Compound  Space group  Case  Method  Atomic volume [Å3/atom]
monoclinic PuNiBaO₆  C2/c, monoclinic  -  r2SCAN+U  15
orthorhombic Au₂Cs₃I  Immm, orthorhombic  -  DFT-r2SCAN  52
tetragonal TiCu₄Te₄  I4̄2m, tetragonal  under 8 GPa pressure  DFT-r2SCAN  21
monoclinic Zr₄FeS₈  C2/m, monoclinic  -  DFT-r2SCAN  21
ScTiN  C2/m  -  DFT-r2SCAN  14
TlBeMnTe3  Cmcm  -  r2SCAN+rVV10  27
orthorhombic Al₄NiTb  Cmcm, orthorhombic  -  DFT-r2SCAN  17
monoclinic GaAlIn₂P₂As₂  P2, monoclinic  -  DFT-HSE06  24
Cm(SO4)F  Pnma  -  DFT-r2SCAN  14
trigonal Ga₂Pt₂CaSr  P3̄m1, trigonal  -  DFT-PBEsol  22
tetragonal Ga₃PdIr₂  P4/mmm, tetragonal  -  DFT-r2SCAN  14
rhombohedral Sn₂Pd₄MgSr  R3̄m, rhombohedral  -  SevenNet-l3i5 (machine-learned potential)  21